DFT results

Task: estimate the r2SCAN meta-GGA result for tetragonal GaZn3Cu4La2 in P-4m2.
Answer: real part ε1 of the complex permittivity for 633 nm light -13 and absorptive part ε2 of the complex permittivity for 633 nm light 15

Task: estimate the r²SCAN+rVV10 result for orthorhombic BiLa3Te2 in Immm.
Answer: real part ε1 of the complex permittivity for 633 nm light 5.9 and absorptive part ε2 of the complex permittivity for 633 nm light 5.5

Task: estimate the r2SCAN meta-GGA result for Fe4Co5 in I4/mmm.
Answer: absorptive part ε2 of the complex permittivity for 633 nm light 16

Q: What does r2SCAN meta-GGA give for tetragonal Zn3AuY4 in P4/mmm?
A: The real part ε1 of the complex permittivity for 633 nm light is -0.59 and the absorptive part ε2 of the complex permittivity for 633 nm light is 15.

Q: What does r2SCAN meta-GGA give for BaPd4Al8 in I4/mmm?
A: The real part ε1 of the complex permittivity for 633 nm light is -0.90 and the absorptive part ε2 of the complex permittivity for 633 nm light is 19.

Task: estimate the r2SCAN meta-GGA result for tetragonal Sn4AgNi3Y2 in P-4m2.
Answer: real part ε1 of the complex permittivity for 633 nm light 0.89 and absorptive part ε2 of the complex permittivity for 633 nm light 13

Task: estimate the r2SCAN meta-GGA result for Cu3Au-type Mn3Sb.
Answer: real part ε1 of the complex permittivity for 633 nm light 3.8 and absorptive part ε2 of the complex permittivity for 633 nm light 16

Q: What does r2SCAN meta-GGA give for orthorhombic GaZn2ZrHf in Amm2?
A: The real part ε1 of the complex permittivity for 633 nm light is 3.5 and the absorptive part ε2 of the complex permittivity for 633 nm light is 20.

Q: What does r²SCAN+rVV10 give for Sc6Bi5Sb in C2/m?
A: The real part ε1 of the complex permittivity for 633 nm light is 9.0 and the absorptive part ε2 of the complex permittivity for 633 nm light is 18.

Task: estimate the r2SCAN meta-GGA result for hexagonal In3CuY3Ge2 in P-62m.
Answer: real part ε1 of the complex permittivity for 633 nm light 3.7 and absorptive part ε2 of the complex permittivity for 633 nm light 20

Task: estimate the r²SCAN+rVV10 result for monoclinic BiInBa3 in C2/m.
Answer: real part ε1 of the complex permittivity for 633 nm light 3.1 and absorptive part ε2 of the complex permittivity for 633 nm light 11

Q: What does r2SCAN meta-GGA give for cubic ZrY3O in Pm-3m?
A: The real part ε1 of the complex permittivity for 633 nm light is -2.5 and the absorptive part ε2 of the complex permittivity for 633 nm light is 16.

Task: estimate the r2SCAN meta-GGA result for NiSbTe in Pmn21.
Answer: real part ε1 of the complex permittivity for 633 nm light 5.5 and absorptive part ε2 of the complex permittivity for 633 nm light 24

Task: estimate the r2SCAN meta-GGA result for rhombohedral NbHf3C2N2 in R-3m.
Answer: real part ε1 of the complex permittivity for 633 nm light -7.8 and absorptive part ε2 of the complex permittivity for 633 nm light 3.1

Task: estimate the r2SCAN meta-GGA result for Sr2Pd4CuP3 in P-4m2.
Answer: real part ε1 of the complex permittivity for 633 nm light -1.7 and absorptive part ε2 of the complex permittivity for 633 nm light 13

Task: estimate the r2SCAN meta-GGA result for hexagonal RhThP in P63/mmc.
Answer: real part ε1 of the complex permittivity for 633 nm light 11 and absorptive part ε2 of the complex permittivity for 633 nm light 11